Calculated properties

Formula & Space group & Method & Result \\
\hline
tetragonal AgMgBa & P4/nmm & DFT-PBEsol & unit cell volume 181.2 Å³; number of formula units Z 2 \\
KCdP & P63/mmc & r²SCAN+rVV10 & unit cell volume 162.4 Å³; number of atoms in the cell 6 \\
monoclinic Pb$_{3}$Ge$_{7}$C$_{2}$ & Cm & PET-OMAD-S (machine-learned potential) & unit cell volume 538.6 Å³; number of formula units Z 2 \\
trigonal ordered Sc$_{0.25}$Al$_{0.75}$N & P3m1 & DFT-PBEsol & unit cell volume (16 atoms) 181.7 Å³; volume per atom 11.36 Å³ \\
monoclinic LaNaS$_{4}$ & C2 & DFT-r2SCAN & unit cell volume (12 atoms) 288.1 Å³ \\
ZrTiNi2Sn2 & P-4m2 & DFT-PBE & unit cell volume 110.7 Å³; number of formula units Z 1 \\
trigonal Pt$_{2}$SSe$_{3}$ & P3m1 & PBE+D3(BJ) & unit cell volume 229.0 Å³; number of formula units Z 2; volume per atom 19.09 Å³ \\
lacunar spinel V$_{4}$GaS$_{8}$ & F$\bar{4}$3m & optB88-vdW & unit cell volume 918.3 Å³; number of atoms in the cell 52 \\
triclinic Zr$_{3}$Y$_{4}$O$_{12}$ & P$\bar{1}$ & r²SCAN+rVV10 & unit cell volume (19 atoms) 249.8 Å³ \\
tetragonal ZnMoVTi & P4mm & DFT-r2SCAN & unit cell volume (Z = 1) 59.32 Å³ \\
orthorhombic In$_{3}$Cu$_{3}$AuAg$_{2}$Y$_{3}$ & Imm2 & DFT-r2SCAN & unit cell volume 470.4 Å³; number of atoms in the cell 24; volume per atom 19.60 Å³ \\
rhombohedral lanthanum orthoferrite & R$\bar{3}$c & MS-PBEl & unit cell volume (hexagonal axes, Z = 6) 367.6 Å³ \\